LaPtGaSi in Cmcm; PET-OMat-S (machine-learned potential); E_form -0.99 eV per atom
MgRu2P in Cmcm, #63; DFT (PBEsol); E_form -0.46 eV per atom
ZrVGe in P4/nmm, #129; DFT (r2SCAN); E_form -0.76 eV per atom
Sn3SbTe2 in Pnma, #62; DFT (r2SCAN); E_form -0.15 eV per atom
CrTi2Te4 in C2/m, #12; DFT (r2SCAN); E_form -0.74 eV per atom
La21Mn8Sn7C12 in Fm-3m, #225; DFT (r2SCAN); E_form -0.53 eV per atom
monoclinic WO3 in P21/c; revPBE; E_form -2.04 eV per atom [observed: formation enthalpy -201.45 kcal/mol (298 K, yellow form)]
Sc4Mg5 in I4/mmm, #139; DFT (r2SCAN); E_form -0.03 eV per atom
La2Pd2Pt6P in Amm2, #38; DFT (r2SCAN); E_form -0.97 eV per atom
WCrOs in Imma; PET-OMat-S (machine-learned potential); E_form 0.10 eV per atom
Li3LaAs2 in P-3m1, #164; DFT (r2SCAN); E_form -1.18 eV per atom
K3HgO in P21/m, #11; DFT (r2SCAN); E_form -0.77 eV per atom
Cs2AgAuSe2 in P-6m2, #187; vdW-DF3-opt1; E_form -0.72 eV per atom
Mg3TiAg4 in P4/mmm, #123; r2SCAN+D3(BJ)-ATM; E_form -0.09 eV per atom
A15 Ti3Ir; DFT (r2SCAN); E_form -0.61 eV per atom
KH2S4 in P1, #1; r2SCAN+rVV10; E_form -0.36 eV per atom
InSbSe2 in P4/mmm, #123; r2SCAN+D3(BJ) (remark: doubtful); E_form -0.28 eV per atom
CsPbF3 in P4mm; r2SCAN+rVV10; E_form -2.73 eV per atom
YCo2BSi in I4mm, #107; r2SCAN+rVV10; E_form -0.60 eV per atom
LiAgTe in Cmme, #67; hybrid DFT (HSE06); E_form -0.62 eV per atom
Pt2InTe3 in P-3m1, #164; DFT (r2SCAN); E_form -0.50 eV per atom
CsBiCr2O8 in C2/m, #12; DFT (r2SCAN); E_form -1.85 eV per atom
V3Mo5 in P4/mmm, #123; SevenNet-0 (machine-learned potential); E_form -0.15 eV per atom
CuSc0.367In0.633O2 in R-3m, #166, random mixed crystal; DFT (r2SCAN); E_form -1.78 eV per atom